Computed values

Within hybrid DFT (HSE06), Pb3Fe2Te2O12 in Cc, #9 is found to have a cell volume of 1035 Å³ and a number of atoms in the cell of 76. Na2NiCoO4 in P2/c was studied in DFT (r2SCAN), where its cell volume equals 152.0 Å³, its number of formula units Z equals 2 and its volume per atom equals 9.500 Å³. Within DFT-PBE, FeB-type hafnium monosilicide in Pnma, #62 is found to have a cell volume (8 atoms) of 137.2 Å³ and a volume per atom of 17.15 Å³. Ni2InSn in P-6m2, #187 was studied in DFT (LDA), where its cell volume (Z = 1) equals 65.53 Å³. Within BEEF-vdW, PdZn5 in P2/m, #10 is found to have a cell volume of 89.69 Å³ and a number of formula units Z of 1. GaAlSe3 in R-3c, #167 was studied in PET-MAD-S 1.6 (machine-learned potential), where its cell volume (hexagonal axes, 30 atoms) equals 666.3 Å³ and its volume per atom equals 22.21 Å³. Within DFT (r2SCAN), ZnNi in R-3m, #166 is found to have a cell volume (hexagonal axes) of 222.7 Å³, a number of atoms in the cell of 18 and a volume per atom of 12.37 Å³. Within SevenNet-l3i5 (machine-learned potential), Pb2ZrGeO6 in Amm2 is found to have a cell volume of 289.2 Å³, a number of formula units Z of 2 and a volume per atom of 14.46 Å³. Within hybrid DFT (HSE06), BaSmCuS3 in Cmcm, #63 is found to have a cell volume of 575.0 Å³, a number of formula units Z of 4 and a volume per atom of 23.96 Å³. GaAl2BN4 in Pmn21, #31 was studied in DFT (r2SCAN), where its cell volume (Z = 2) equals 149.6 Å³ and its volume per atom equals 9.350 Å³. BiTaSe4 in I41/a, #88 was studied in DFT (r2SCAN), where its cell volume equals 666.6 Å³ and its number of formula units Z equals 4. Within r2SCAN+rVV10, bismuth tantalate in I41/amd, #141 is found to have a cell volume (Z = 4) of 373.7 Å³. Within DFT-PBEsol, RuTe2 in Pa-3 is found to have a cell volume of 262.0 Å³ and a number of atoms in the cell of 12. Sr4Hg3Ga in Pmm2, #25 was studied in HISS, where its cell volume equals 268.0 Å³ and its number of atoms in the cell equals 8. Within EAM (force field), FeNi2 in Fmmm, #69 is found to have a cell volume (Z = 4) of 125.8 Å³. Ba2MnMoO6 in P4/mmm was studied in DFT (r2SCAN), where its cell volume (Z = 1) equals 133.3 Å³. Within r2SCAN+rVV10, TaSi2C3 in P3m1, #156 is found to have a cell volume of 65.67 Å³ and a number of formula units Z of 1. TiGeSi in Cmcm, #63 was studied in DFT (r2SCAN), where its cell volume (12 atoms) equals 182.2 Å³. ilmenite NiTiO3 in R-3 was studied in hybrid DFT (HSE06), where its cell volume (hexagonal axes, 30 atoms) equals 301.8 Å³. ordered PbS0.75Se0.25 in P21/m, #11 was studied in DFT-PBEsol, where its cell volume equals 422.3 Å³, its number of atoms in the cell equals 16 and its volume per atom equals 26.40 Å³. Na6OTe2 in Fm-3m, #225 was studied in DFT (r2SCAN), where its cell volume equals 892.1 Å³ and its number of atoms in the cell equals 36. Mg3Cd3Zn4Sn2 in I4/mmm, #139 was studied in DFT (r2SCAN), where its cell volume (24 atoms) equals 476.0 Å³. AgHg2GaSe2S2 in Fmm2 was studied in optPBE-vdW, where its cell volume (32 atoms) equals 854.1 Å³. AuCuInSn in P3m1, #156 was studied in DFT-PBEsol, where its cell volume (4 atoms) equals 79.97 Å³ and its volume per atom equals 19.99 Å³. Zr4PtSi4 in C2/m, #12 was studied in DFT (r2SCAN), where its cell volume (Z = 2) equals 310.7 Å³ and its volume per atom equals 17.26 Å³. Within DFT (r2SCAN), ordered Mg0.75Zn0.25O in Cm, #8 is found to have a cell volume of 188.8 Å³, a number of atoms in the cell of 16 and a volume per atom of 11.80 Å³. Ba3RuO6 in C2/m, #12 was studied in DFT (r2SCAN), where its cell volume (Z = 2) equals 333.6 Å³ and its volume per atom equals 16.68 Å³. Within r2SCAN+rVV10, ordered CaTe0.75S0.25 in P2/c, #13 is found to have a cell volume (16 atoms) of 473.8 Å³. ScGaAl2O6 in P-3m1, #164 was studied in MACE-MPA-0 (machine-learned potential), where its cell volume equals 102.6 Å³ and its number of formula units Z equals 1. Within DFT (r2SCAN), Sc2FeIr4SiB2 in P4/mbm, #127 is found to have a cell volume (Z = 2) of 249.6 Å³. ordered W0.875Mo0.125Se2 in P-6m2, #187 was studied in r2SCAN+rVV10, where its cell volume (24 atoms) equals 496.1 Å³ and its volume per atom equals 20.67 Å³. Within DFT (r2SCAN), Fe2GaSi in Fm-3m is found to have a cell volume (Z = 4) of 176.5 Å³.